DFT results

| Crystal | Symmetry | System | Method | Remark | Result |
|---|---|---|---|---|---|
| BaZnCl₄ | Pnna | - | r2SCAN+rVV10 | - | energy of formation -2.2 eV per atom |
| Co₃In₂O₈ | C2/m | - | r2SCAN+U | - | largest atomic moment 0.23 μB; magnetisation 0.09 T; size of the spin polarisation at Fermi level 100 %; lead of parallel spins over the best other order 50 meV per magnetic atom |
| BaRh₃BAs | Cmcm | - | r²SCAN | - | absorption of a small sphere in water (400 to 700 nm) 15 μm²/μm³; absorption of a small sphere in water (700 to 1350 nm) 4.3 μm²/μm³ |
| Hg₂P₂Se₆ | C2/c | vacant Se site (Va_Se), Wyck. 8f, x/a = 0.21, y/b = 0.11, z/c = 0.16 | r2SCAN+rVV10 with HSE06 band edges | - | zero phonon line (hole capture at charge -2) 1.63 eV; relaxation energy (hole capture at charge -2) 0.42 eV; mean phonon energy (hole capture at charge -2) 13 meV; lower bound on the Huang Rhys factor (hole capture at charge -2) 31.6; classical barrier to nonradiative capture (hole capture at charge -2) 0.88 eV; emission peak if radiative (hole capture at charge -2) 1.21 eV |
| RhZn3 | Pmmn | - | r²SCAN | - | width of hyperbolic range 0.00 eV; mean interband ε2 from 800 to 2500 nm 32 |
| Ga₃InAs₂Sb₂ | Pmm2 | - | r²SCAN | - | density 5.474 g/cm³; mean distance to the nearest neighbour 2.560 Å; lattice constant a 4.236 Å; lattice constant b 4.258 Å; lattice constant c 12.06 Å; mean distance from the In site to its 4 nearest neighbours 2.708 Å |
| WAlCu | I4mm | - | PBEsol | doubtful: two programs disagree under PBEsol | refractive index at 589 nm 4.347; extinction coefficient at 193 nm 2.474 |
| InGa₂Te₃ | C2/m | temperature: 900, bands: hse06, doping: 19 | Boltzmann transport at a constant relaxation time (r2SCAN's bands fitted to HSE06's, with spin-orbit coupling) | - | Seebeck coefficient with 10¹⁹ electrons per cm³ at 900 K from the bands alone -427 μV/K; conductivity mass with 10¹⁹ electrons per cm³ at 900 K 0.49 mₑ; complexity factor with 10¹⁹ electrons per cm³ at 900 K 2.6; peak power factor with electrons at 900 K for 10 fs 47.4 μW/(cm K²); peak power factor with electrons at 900 K for 10 fs along the best axis 70.2 μW/(cm K²); ratio of the best axis's peak power factor with electrons at 900 K to the worst axis's at that doping 2.7 |